First-principles data

- MnRh2In (space group P4/mmm, No. 123): SevenNet-0 (machine-learned potential) cell volume 62.30 Å³, number of formula units Z 1
- Sr2ZrPt3Sb4 (space group P-4m2, No. 115): CHGNet 0.3.0 (machine-learned potential) (remark: doubtful: it relaxed to a cell whose proportions differ from the given one's by over 8%) cell volume (10 atoms) 243.9 Å³, volume per atom 24.39 Å³
- Sr2HfTiO6 (space group I4/m, No. 87): WC cell volume 252.4 Å³, number of atoms in the cell 20, volume per atom 12.62 Å³
- T2-MgAl2C2: PET-OMat-S (machine-learned potential) cell volume (Z = 1) 57.73 Å³
- Ge6S5Se (space group P-3m1, No. 164): DFT (PBE) cell volume 244.8 Å³, number of atoms in the cell 12, volume per atom 20.40 Å³
- Er4Rh7Ge6 (space group Im-3m, No. 229): DFT (r2SCAN) cell volume 571.2 Å³, number of atoms in the cell 34
- CuP3O9 (space group P2_12_12_1, No. 19): r2SCAN+U cell volume (Z = 4) 608.9 Å³
- Sn2Si3C5 (space group R3m): DFT (PBE) cell volume (hexagonal axes) 384.6 Å³, number of formula units Z 3
- Be2B2O5 (space group Cm, No. 8): DFT (r2SCAN) cell volume 130.9 Å³, number of atoms in the cell 18
- W3Pt2 (space group P6_3/mmc, No. 194): DFT (PBEsol) cell volume (10 atoms) 180.0 Å³
- Ta4GaC3 (space group P6_3/mmc, No. 194): DFT (r2SCAN) cell volume 202.9 Å³, number of formula units Z 2, volume per atom 12.68 Å³
- CdZn2S3 (space group P3m1, No. 156): PET-MAD-S 1.6 (machine-learned potential) cell volume 128.4 Å³, number of atoms in the cell 6